Simulation summary

- AlPt₆Zr (P4/mmm, No. 123): r2SCAN K_0 242 GPa